r²SCAN predicts that AlGa₂N₂Sb (Imm2) has a unit cell volume (12 atoms) of 214.7 Å³. rev-vdW-DF2 gives Ni10Si2Se3S (Amm2) a unit cell volume of 443.1 Å³ and a number of formula units Z of 2. GGA-PBEsol predicts that SnCu₃Te₄ (I-42m) has a unit cell volume of 430.1 Å³, a number of atoms in the cell of 16 and a volume per atom of 26.88 Å³. r²SCAN+rVV10 predicts that Ir3Pt4Cu (P4/mmm) has a unit cell volume of 114.3 Å³ and a number of formula units Z of 1. PBEsol+SOC predicts that tungsten (W) has a unit cell volume (2 atoms) of 31.11 Å³ and a volume per atom of 15.56 Å³. PBE+D3(BJ) gives MoReS4 (C2/m) a unit cell volume of 408.5 Å³ and a number of formula units Z of 4. DFT-LDA predicts that WMoO6 (P4cc) has a unit cell volume (16 atoms) of 203.1 Å³. DFT-LDA predicts that ordered GeZr₀.₅Ti₀.₅O₃ (P4mm) has a unit cell volume (10 atoms) of 124.7 Å³. r²SCAN+rVV10 gives Y₂MoO₇ (P2₁/c) a unit cell volume of 479.2 Å³ and a number of atoms in the cell of 40. PBE+U gives Sc₂CuInO₄ (P-6m2) a unit cell volume of 111.3 Å³ and a number of formula units Z of 1. r²SCAN gives La3CuAg2In3 (P-62m) a unit cell volume of 226.4 Å³ and a number of formula units Z of 1. MS-PBEl predicts that TiSi (Cmcm) has a unit cell volume (Z = 4) of 119.1 Å³. r²SCAN+rVV10 predicts that ZrNa₂GeSe₄ (C2/c) has a unit cell volume of 743.4 Å³ and a number of atoms in the cell of 32. r²SCAN gives Nb₄Ag₂O₁₁ (P-1) a unit cell volume (Z = 1) of 226.8 Å³ and a volume per atom of 13.34 Å³. GGA-PBEsol predicts that Co₃Ru₃Nb₂ (P-4m2) has a unit cell volume of 103.7 Å³ and a number of atoms in the cell of 8. GGA-PBEsol gives NiPtGeSi (P2₁/m) a unit cell volume (Z = 2) of 112.7 Å³. GGA-PBEsol predicts that Li2HgSiSe4 (I-4) has a unit cell volume of 382.6 Å³, a number of formula units Z of 2 and a volume per atom of 23.91 Å³. HSE predicts that RhTiP (F-43m) has a unit cell volume (12 atoms) of 184.6 Å³. r²SCAN gives iron (Fe) (Cm) a unit cell volume of 985.6 Å³, a number of atoms in the cell of 80 and a volume per atom of 12.32 Å³. MACE-MPA-0 (machine-learned potential) gives HgZn3S2Te2 (R3m) a unit cell volume (hexagonal axes) of 635.6 Å³, a number of formula units Z of 3 and a volume per atom of 26.48 Å³. PET-OMat-S (machine-learned potential) predicts that Fe₂WMoAs₄ (Pm) has a unit cell volume of 124.5 Å³, a number of formula units Z of 1 and a volume per atom of 15.56 Å³. GGA-PBE predicts that Al4In2P3As3 (Cm) has a unit cell volume of 573.7 Å³, a number of formula units Z of 2 and a volume per atom of 23.90 Å³. SCAN predicts that NbTiK₂O₆ (Fm-3m) has a unit cell volume (40 atoms) of 503.2 Å³. r²SCAN predicts that SnKO₃ (P4mm) has a unit cell volume (5 atoms) of 82.58 Å³ and a volume per atom of 16.52 Å³.